Simulation summary

Q: What does HSE06 + SOC give for Si0.625Ge0.375/Si0.9375Sn0.0625 on Ge(001)?
A: The electron barrier from the first layer into the second is -0.173 eV, the hole barrier from the first layer into the second is 0.116 eV, the calculated first layer's gap is 0.602 eV and the calculated second layer's gap is 0.545 eV.

Q: What does GGA-PBEsol give for Al4PAsBiSb (Pm, #6)?
A: The volume is 25.9 Å³/atom.

Q: What does r²SCAN give for MgRh2ZnGa2 (P-3m1, #164)?
A: The field gradient Vzz (Mg) is -0.24 ×10²¹ V/m², the field gradient's asymmetry (Mg) is 0.00, the quadrupole coupling size (Mg) is 1.17 MHz, the highest NQR line (Mg) is 0.352 MHz, the field gradient Vzz (Rh) is 1.42 ×10²¹ V/m² and the field gradient's asymmetry (Rh) is 0.00.

Task: estimate the HISS result for Na2PtSe2 (Cmc21).
Answer: calculated widest gap near the Fermi level 2.302 eV and calculated gap between filled and empty levels 2.302 eV

Task: estimate the r2SCAN+rVV10 result for KLaTe4 (P4/nbm, #125).
Answer: energy above hull 7 meV/atom, cohesive energy 3.72 eV/atom, density 5.36 g/cm³ and formation energy with spin-orbit coupling -1.182 eV/atom

Q: What does GGA-PBEsol give for ZrNi2P2 (I4/mmm, #139) (ε_biax = +0.5% in the (100) plane)?
A: The lowest optical phonon at the zone centre (negative if imaginary) is 155.0 cm⁻¹.

Task: estimate the r²SCAN result for Ag4BiF8 (R-3m).
Answer: plasma frequency 0.75 eV, rms Fermi velocity 0.89 ×10⁵ m/s, resistivity times mean free path 85.8 ×10⁻¹⁶ Ω m², lowest plasma frequency 0.06 eV, highest plasma frequency 0.92 eV and resistivity times mean free path along best axis 57.4 ×10⁻¹⁶ Ω m²

Q: What does r2SCAN+rVV10 give for BaNiAs (Pnma, #62)?
A: The mean Bader basin volume (Ba) is 28.3 Å³, the mean Bader basin volume (Ni) is 16.8 Å³ and the mean Bader basin volume (As) is 29.7 Å³.

Task: estimate the r²SCAN result for LaYO2(O2) (Cm, #8).
Answer: electron mass (at 39° from c) 0.84 m_e, electron mass (along b) 1.4 m_e and electron mass (at 39° from the normal to the bc plane) 21 m_e

Task: estimate the r²SCAN result for the (0 2 1) CuCd8In15Br32 surface (Cm, #8).
Answer: surface energy 0.13 J/m2

Task: estimate the r2SCAN with HSE06 band edges result for hydrogen in an interstitial position in Li2HfO3 (C2/c, #15).
Answer: transition level above valence band (+1/-1) 4.50 eV and transition level below conduction band (+1/-1) 1.51 eV

Task: estimate the HSE06 result for MgZnS2 (I-42d, #122).
Answer: complexity factor of the electrons in HSE06 1, electron mass in HSE06, in the lightest direction 0.24 mₑ, electron mass in HSE06, in the heaviest direction 0.24 mₑ, least vertical distance from the electrons' band to the next, near its edge, in HSE06 0.56 eV, assured complexity factor of the electrons in HSE06 1 and assured density-of-states mass of the electrons in HSE06 0.24 mₑ

Q: What does r2SCAN+U+rVV10 give for Tl2CdMnCl6 (R-3)?
A: The distance to the next valence band of its spin is 0.40 eV.

Q: What does r²SCAN give for ScPd2In4 (P4/mmm, #123)?
A: The states at the Fermi level is 0.37 per eV per atom.

Q: What does r²SCAN give for VRh2Cu (P4/mmm, #123)?
A: The nearest neighbours (Rh–Cu) is 2.59 Å and the nearest neighbours (V–Rh) is 2.59 Å.

Q: What does r2SCAN+rVV10 shifted to the HSE06 gap give for RbLiNpBr5 (C2/c, #15)?
A: The onset of direct absorption at 1 per μm is 4.63 eV, the calculated onset above band gap is 0.84 eV, the onset of direct absorption at 10 per μm is 5.07 eV, the direct absorption at 589 nm is 0.00 per μm and the efficiency of an ideal solar cell 0.5 μm thick by direct absorption is 0.1 %.